Computed values

Q: What does optB86b-vdW give for monoclinic K3Nb2AsSe11 (Cc)?
A: The unit-cell volume is 1865 Å³, the number of formula units Z is 4 and the volume per atom is 27.42 Å³.

Q: What does r2SCAN give for hexagonal Ho(OH)3?
A: The unit-cell volume is 117.7 Å³ and the number of formula units Z is 2.

Task: estimate the r2SCAN+rVV10 result for orthorhombic YInSe2Br2 (Pmm2).
Answer: unit-cell volume (6 atoms) 176.0 Å³ and volume per atom 29.33 Å³

Q: What does r2SCAN give for rhombohedral Sb2(SO4)3 (R-3)?
A: The unit-cell volume (hexagonal axes) is 1608 Å³ and the number of atoms in the cell is 102.

Q: What does PBEsol give for orthorhombic Mg2Zn3Ga4 (Fmmm)?
A: The unit-cell volume (36 atoms) is 613.0 Å³.

Q: What does PBEsol give for L12 AuCu3 (Pm-3m)?
A: The unit-cell volume is 51.22 Å³ and the number of formula units Z is 1.

Q: What does rev-vdW-DF2 give for trigonal Zr3S3Se2Te (P3m1)?
A: The unit-cell volume (Z = 1) is 220.0 Å³.

Q: What does r2SCAN+rVV10 give for monoclinic CuGa2Se3I (Cm)?
A: The unit-cell volume is 349.0 Å³ and the number of atoms in the cell is 14.

Q: What does r2SCAN give for orthorhombic CaYCo2Si4 (Amm2)?
A: The unit-cell volume is 261.6 Å³ and the number of formula units Z is 2.

Q: What does PET-OMat-S (machine-learned potential) give for Ca3FeCu2O6 (C2/m)?
A: The unit-cell volume (24 atoms) is 292.6 Å³.

Q: What does r2SCAN+rVV10 give for monoclinic Bi3SbTe2 (C2/c)?
A: The unit-cell volume (Z = 4) is 782.4 Å³.

Q: What does GFN1-xTB (tight binding) give for orthorhombic CoNi2Si6 (Immm)?
A: The unit-cell volume is 259.1 Å³, the number of atoms in the cell is 18 and the volume per atom is 14.39 Å³.

Q: What does r2SCAN give for scheelite-type ZrGeO4?
A: The unit-cell volume is 251.5 Å³ and the number of atoms in the cell is 24.

Q: What does PBEsol give for trigonal La6ZrNbBi10 (P-31m)?
A: The unit-cell volume is 521.7 Å³ and the number of formula units Z is 1.

Task: estimate the PET-MAD-S 1.6 (machine-learned potential) result for orthorhombic WAlS4 (Cmmm).
Answer: unit-cell volume (12 atoms) 226.0 Å³ and volume per atom 18.83 Å³

Task: estimate the MACE-MPA-0 (machine-learned potential) result for hexagonal Gd2O2S (P-3m1).
Answer: unit-cell volume (5 atoms) 86.61 Å³